First-principles data

We ran HISS on IrCo7Ni2 (space group C2/m, monoclinic) and found that its total magnetic moment is 16.59 μB/formula unit.
We ran r²SCAN+rVV10 on KBr (space group Pm-3m, cubic) and found that its total magnetic moment is 0.00 μB/formula unit.
We ran r²SCAN on TbAu2TlAs2 (space group P63/mmc, hexagonal) (remark: 4f moments left out) and found that its total magnetic moment is 0.00 μB/formula unit.
When MnGeSb2O8 (space group Cmmm, orthorhombic) is calculated with rMS-RPBEl (remark: not the ground state), the total magnetic moment is 4.83 μB/formula unit.
We ran r²SCANh on Ba9Cd4Sb8Te (space group Pbam) and found that its total magnetic moment is 0.00 μB/formula unit.
When MnFeCo6Si8 (space group R3) is calculated with LDA (remark: another spin order may be lower), the total magnetic moment is 0.87 μB/formula unit.
When VCoH (space group Pmma, orthorhombic) is calculated with r²SCAN, the total magnetic moment is 0.00 μB/formula unit.
When Mn3Be (space group I4/mmm) is calculated with r²SCAN, the total magnetic moment is 2.75 μB/formula unit.